Calculated properties

According to r2SCAN+U shifted to the HSE06 gap, CrP2O7 [P21/c] has a theoretical onset energy in excess of the band gap Eg of 0.41 eV, a photon energy hν at the 10 per micron onset of direct absorption of 2.48 eV, an optical absorption coefficient for vertical transitions at a wavelength of 589 nm of 0.44 per μm and an ideal solar conversion efficiency of a 0.5 micron thick PV cell without phonon-assisted absorption of 15.5 %.
According to r2SCAN meta-GGA, Ca2MgNiGa6 [P-3m1] has a shear modulus μ of 31.5 GPa, a Young's modulus (Y) of 81.1 GPa, a ν of 0.29, a mass per unit volume of 4.91 g/cm³, a K of 62.7 GPa and a Ranganathan–Ostoja-Starzewski anisotropy index of 1.2.
According to r2SCAN meta-GGA, ScGaAl2N4 [Cm] has a hole effective mass mh* harmonically averaged over directions of 2.181 m0.
According to r2SCAN meta-GGA, Ca3Sc2Si3O12 [Ia-3d] has an electronic part of the relative permittivity at the r²SCAN level of 3.33.
At the r2SCAN+rVV10 shifted to the HSE06 gap level, Ba2PdCl6 [P21/c] shows a long-wavelength refractive index of 1.87, an ion-clamped dielectric constant of 3.48, a refractive index n (λ = 589 nm) of 1.93, an optical anisotropy Δn in the long-wavelength limit of 0.070, a birefringence at 589 nm of 0.072 and an Abbe value of 17.
At the r2SCAN+rVV10 level, the Hg4TeSeS2(110) surface [I-42m] (top layer Hg, then 2 S and, on the other side, top layer Hg2TeSe, then Hg) shows a mean specific surface energy of 0.30 J/m^2 and a mean direction-averaged surface stress (tensile positive) of 0.3 N/m.
At the DFT (PBEsol) level, RuCu8 [I4/mmm] (at 6 GPa) shows a frequency of the lowest Γ-point optical mode (negative values denote imaginary frequencies) of 151.6 cm⁻¹.
At the a dielectric-dependent hybrid+SOC level, KTa0.25Sb0.75O3/LaAl0.25In0.75O3 on LaAl0.25In0.75O3(001) shows a valence-band edge of KTa0.25Sb0.75O3 above that of LaAl0.25In0.75O3 of -0.495 eV, a theoretical Eg(KTa0.25Sb0.75O3) of 2.585 eV and a theoretical Eg(LaAl0.25In0.75O3) of 5.284 eV.
At the DFT (PBEsol) level, Y4Sn3Si5 [C2] shows a bulk modulus K of 73 GPa.
According to r2SCAN+rVV10 and r2SCAN, Sr2Hf3S8 [C2/m] has a frequency of the strongest Raman-active phonon of 80 cm⁻¹, an area fraction of the most intense Raman line in per cent of 15, a Raman scattering efficiency of the most intense mode of 320 ×10⁻⁹ per cm per sr, a summed Raman efficiency ΣS_i (all peaks) of 2100 ×10⁻⁹ per cm per sr and an average ion-clamped dielectric constant of 5.70.
According to r2SCAN meta-GGA, c-HfO2 has a frequency of the strongest Raman-active phonon of 593 cm⁻¹, an area fraction of the most intense Raman line in per cent of 100, a Raman scattering efficiency of the most intense mode of 150 ×10⁻⁹ per cm per sr, a summed Raman efficiency ΣS_i (all peaks) of 150 ×10⁻⁹ per cm per sr and an average ion-clamped dielectric constant of 4.91. Experimentally, HfO2 (phase not stated) has an electronic permittivity of 4 (from refractive index squared).
At the r2SCAN meta-GGA level, BaCaCu2Si2 [P-3m1] shows a real part of the relative permittivity at 633 nm of -5.8 and an imaginary part of the dielectric constant at a wavelength of 633 nm of 10.
According to r2SCAN meta-GGA, HfZnAl4 [Cmmm] has a shear modulus μ of 54.6 GPa, a Young's modulus (Y) of 140 GPa, a ν of 0.28, a mass per unit volume of 5.92 g/cm³, a K of 104 GPa and a Ranganathan–Ostoja-Starzewski anisotropy index of 0.40.
At the r2SCAN+rVV10 level, GeH3BCl5NSi [P21/m] shows a me* of 2.38 m0.
At the r2SCAN meta-GGA level, Y3Ni2In4 [P-6] shows a R(450 nm) of 50 %, a R(550 nm) of 54 %, a R(633 nm) of 56 % and a R(650 nm) of 55 %.
At the r2SCAN meta-GGA level, Co2Cu3Al3 [Pmmm] shows a DOS within ~0.2 eV of EF of 0.403 states/eV per atom, a spin polarization near EF of -18.83 % and a maximum local spin moment of 1.107 μB.
At the r2SCAN meta-GGA level, AlClF4 [P21/c] shows a shear modulus μ of 34 GPa and a Young's modulus (Y) of 78 GPa.
According to r2SCAN+rVV10, a-GeSbTeSe (atomic ratio Ge:Sb:Te:Se = 21:10:9:60) (remark: a learned potential made the glass) has an electronic dielectric constant of 7.70 and a static dielectric constant of 12.2.
At the N12 level, CuAuCdSiTe4 [I-4] shows a G_VRH of 20.33 GPa, a Young's modulus (Voigt–Reuss–Hill average) of 53.83 GPa, an ω_max(Γ) of the simulation cell of 346.8 cm⁻¹, a ΔH_mix relative to Cu2CdSiTe4 (I-42m) and Au2CdSiTe4 (I-42m) of 0.232 meV atom⁻¹, a Hill-averaged Poisson ratio of 0.324 and a polycrystalline P-wave velocity of 3.455 km s⁻¹.
At the r2SCAN+rVV10 with HSE06 band edges level, CuSbS3 [R-3] (remark: only lower bounds) shows a Fermi-level limit for hole doping measured upward from the top of the valence band of 0.39 eV and an n-type doping limit (E_CBM − EF) of -0.61 eV.
At the revTPSS level, MnZn2CoSe4 [P-42m] (remark: doubtful: it includes the strain energy of another functional's geometry) shows a ΔH_mix relative to MnCo3Se4 (P-43m) and MnZn3Se4 (P-43m) of 20.75 meV atom⁻¹.
At the r2SCAN meta-GGA level, KYBeF6 [P21/m] (at 300 K) shows a phonon frequency at which cumulative κ_lat reaches 90% of the total of 350 cm⁻¹.
At the r2SCAN meta-GGA level, Hf4Zr16O37S [P1] shows a formation energy of -3.58 eV atom⁻¹.
At the r2SCAN meta-GGA level, KBa3RhO6 [R-3c] shows a site-projected magnetic moment of Rh of 0.90 μB.